DFT results

Crystal & Symmetry & Method & Zr–neighbour distance averaged over the 16 closest atoms [Å] & Ti–neighbour distance averaged over the 16 closest atoms [Å] \\
\hline
ZrTi$_3$Co$_4$Ge$_4$ & Pm & r²SCAN & 2.972 & 2.941 \\